{"formula": "TlVO(SO4)2", "sg": "P212121, orthorhombic", "xc": "DFT-r2SCAN", "mean Tl Bader volume [Å^3]": 31.1, "mean V Bader volume [Å^3]": 6.6, "mean S Bader volume [Å^3]": 3.6, "mean O Bader volume [Å^3]": 15.5}
{"formula": "CeCu6O8Br", "sg": "Fm-3m, cubic", "xc": "DFT-r2SCAN", "mean Ce Bader volume [Å^3]": 14.3, "mean Cu Bader volume [Å^3]": 10.6, "mean O Bader volume [Å^3]": 11.2, "mean Br Bader volume [Å^3]": 32.2}
{"formula": "SrCu2GaAl", "sg": "Imm2, orthorhombic", "xc": "DFT-r2SCAN", "mean Sr Bader volume [Å^3]": 18.5, "mean Cu Bader volume [Å^3]": 19.7, "mean Ga Bader volume [Å^3]": 24.4, "mean Al Bader volume [Å^3]": 13.0}
{"formula": "Cs3SnGe2Cl9", "sg": "P-3m1, trigonal", "xc": "r2SCAN+rVV10", "mean Cs Bader volume [Å^3]": 38.7, "mean Sn Bader volume [Å^3]": 20.4, "mean Ge Bader volume [Å^3]": 15.6, "mean Cl Bader volume [Å^3]": 31.7}
{"formula": "La3NiPt", "sg": "P21/m, monoclinic", "xc": "DFT-r2SCAN", "mean La Bader volume [Å^3]": 26.9, "mean Ni Bader volume [Å^3]": 21.4, "mean Pt Bader volume [Å^3]": 33.5}
{"formula": "RbK2LaCl6", "sg": "R3, rhombohedral", "xc": "r2SCAN+rVV10", "mean Rb Bader volume [Å^3]": 28.2, "mean K Bader volume [Å^3]": 21.6, "mean La Bader volume [Å^3]": 21.1, "mean Cl Bader volume [Å^3]": 38.3}
{"formula": "BaSrLaNbO6", "sg": "P222, orthorhombic", "xc": "DFT-r2SCAN", "mean Ba Bader volume [Å^3]": 23.6, "mean Sr Bader volume [Å^3]": 17.7, "mean La Bader volume [Å^3]": 17.8, "mean Nb Bader volume [Å^3]": 8.9, "mean O Bader volume [Å^3]": 14.9}
{"formula": "ordered Hf0.5Zr1.5Si", "sg": "Fmm2, orthorhombic", "xc": "DFT-r2SCAN", "mean Hf Bader volume [Å^3]": 19.6, "mean Zr Bader volume [Å^3]": 17.5, "mean Si Bader volume [Å^3]": 21.4}
{"formula": "Tb2CdGe2", "sg": "P4/mbm", "xc": "DFT-r2SCAN", "mean Tb Bader volume [Å^3]": 18.4, "mean Cd Bader volume [Å^3]": 25.3, "mean Ge Bader volume [Å^3]": 24.9}
{"formula": "MgInGaSe4", "sg": "I-4, tetragonal", "xc": "r2SCAN+rVV10", "mean Mg Bader volume [Å^3]": 6.9, "mean In Bader volume [Å^3]": 20.8, "mean Ga Bader volume [Å^3]": 14.6, "mean Se Bader volume [Å^3]": 36.6}
{"formula": "Na2ZnSi2O6", "sg": "C2/c, monoclinic", "xc": "DFT-r2SCAN", "mean Na Bader volume [Å^3]": 9.1, "mean Zn Bader volume [Å^3]": 11.4, "mean Si Bader volume [Å^3]": 2.8, "mean O Bader volume [Å^3]": 18.1}
{"formula": "ZrAu3", "sg": "Pmmn, orthorhombic", "xc": "DFT-r2SCAN", "mean Zr Bader volume [Å^3]": 13.0, "mean Au Bader volume [Å^3]": 20.0}
{"formula": "CuZrTiS4", "sg": "Imma", "xc": "DFT-r2SCAN", "mean Cu Bader volume [Å^3]": 13.7, "mean Zr Bader volume [Å^3]": 12.5, "mean Ti Bader volume [Å^3]": 9.5, "mean S Bader volume [Å^3]": 24.3}
{"formula": "Na2CaMnAl2(PO4)2(OH)2F4", "sg": "P-1, triclinic", "xc": "r2SCAN+U", "mean O Bader volume [Å^3]": 14.3, "mean F Bader volume [Å^3]": 13.6}
{"formula": "LaPd4CuGa2", "sg": "R-3m, rhombohedral", "xc": "DFT-r2SCAN", "mean La Bader volume [Å^3]": 22.6, "mean Pd Bader volume [Å^3]": 19.3, "mean Cu Bader volume [Å^3]": 10.9, "mean Ga Bader volume [Å^3]": 13.8}
{"formula": "C7H6ClNO", "sg": "P21/c, monoclinic", "xc": "r2SCAN+rVV10", "mean C Bader volume [Å^3]": 10.2, "mean H Bader volume [Å^3]": 5.6, "mean O Bader volume [Å^3]": 16.1, "mean N Bader volume [Å^3]": 12.1, "mean Cl Bader volume [Å^3]": 29.2}
{"formula": "CsTlHI3", "sg": "Cmcm, orthorhombic", "xc": "r2SCAN+rVV10", "mean Cs Bader volume [Å^3]": 41.1, "mean Tl Bader volume [Å^3]": 34.9, "mean H Bader volume [Å^3]": 5.6, "mean I Bader volume [Å^3]": 56.8}
{"formula": "Y6RhPt5", "sg": "Immm", "xc": "DFT-r2SCAN", "mean Y Bader volume [Å^3]": 14.4, "mean Rh Bader volume [Å^3]": 25.5, "mean Pt Bader volume [Å^3]": 27.9}
{"formula": "Sc8Cu2Zn", "sg": "C2/m, monoclinic", "xc": "DFT-r2SCAN", "mean Sc Bader volume [Å^3]": 18.2, "mean Cu Bader volume [Å^3]": 25.2, "mean Zn Bader volume [Å^3]": 30.9}
{"formula": "ZrPt5P", "sg": "P4/mmm, tetragonal", "xc": "DFT-r2SCAN", "mean Zr Bader volume [Å^3]": 11.4, "mean Pt Bader volume [Å^3]": 17.7, "mean P Bader volume [Å^3]": 11.3}
{"formula": "Ti2PdPt", "sg": "Cmmm, orthorhombic", "xc": "DFT-r2SCAN", "mean Ti Bader volume [Å^3]": 10.2, "mean Pd Bader volume [Å^3]": 19.2, "mean Pt Bader volume [Å^3]": 21.9}
{"formula": "ordered Mg0.5Zn1.5Ni", "sg": "P6/mmm, hexagonal", "xc": "DFT-r2SCAN", "mean Mg Bader volume [Å^3]": 6.8, "mean Ni Bader volume [Å^3]": 16.3, "mean Zn Bader volume [Å^3]": 15.4}
{"formula": "Cs2MnSnSe4", "sg": "Fddd, orthorhombic", "xc": "r2SCAN+rVV10", "mean Cs Bader volume [Å^3]": 39.9, "mean Mn Bader volume [Å^3]": 15.3, "mean Sn Bader volume [Å^3]": 20.3, "mean Se Bader volume [Å^3]": 41.1}
{"formula": "Rb2NaHoF6", "sg": "Fm-3m, cubic", "xc": "DFT-r2SCAN", "mean Rb Bader volume [Å^3]": 25.6, "mean Na Bader volume [Å^3]": 7.7, "mean Ho Bader volume [Å^3]": 12.5, "mean F Bader volume [Å^3]": 16.5}
{"formula": "Cs2PdI2Br2", "sg": "Pmm2, orthorhombic", "xc": "r2SCAN+rVV10", "mean Cs Bader volume [Å^3]": 38.8, "mean Pd Bader volume [Å^3]": 26.4, "mean I Bader volume [Å^3]": 49.8, "mean Br Bader volume [Å^3]": 39.4}
{"formula": "Na2LiNiF6", "sg": "I4/mmm, tetragonal", "xc": "r2SCAN+U", "mean Na Bader volume [Å^3]": 9.0, "mean Li Bader volume [Å^3]": 2.6, "mean Ni Bader volume [Å^3]": 6.7, "mean F Bader volume [Å^3]": 13.6}
{"formula": "Cm2Ni2Cu", "sg": "Immm, orthorhombic", "xc": "DFT-r2SCAN", "⟨V_Bader⟩(Cm) [Å^3]": 20.8, "mean Ni Bader volume [Å^3]": 16.1, "mean Cu Bader volume [Å^3]": 16.2}
{"formula": "TiMn2Fe", "sg": "F-43m, cubic", "xc": "DFT-r2SCAN", "mean Ti Bader volume [Å^3]": 10.0, "mean Mn Bader volume [Å^3]": 13.7, "mean Fe Bader volume [Å^3]": 15.0}
{"formula": "Hf2Pd3Cu2", "sg": "C2/m", "xc": "DFT-r2SCAN", "mean Hf Bader volume [Å^3]": 13.2, "mean Pd Bader volume [Å^3]": 17.6, "mean Cu Bader volume [Å^3]": 14.7}
{"formula": "Ca2Pt3AgGa4", "sg": "P-4m2", "xc": "DFT-r2SCAN", "mean Ca Bader volume [Å^3]": 13.9, "mean Pt Bader volume [Å^3]": 27.1, "mean Ag Bader volume [Å^3]": 20.3, "mean Ga Bader volume [Å^3]": 15.5}
{"formula": "Sc8FeAg2", "sg": "C2/m, monoclinic", "xc": "DFT-r2SCAN", "mean Sc Bader volume [Å^3]": 14.6, "mean Fe Bader volume [Å^3]": 39.4, "mean Ag Bader volume [Å^3]": 38.8}
{"formula": "Ti6NbGa5", "sg": "Immm, orthorhombic", "xc": "DFT-r2SCAN", "mean Ti Bader volume [Å^3]": 11.8, "mean Nb Bader volume [Å^3]": 19.9, "mean Ga Bader volume [Å^3]": 19.9}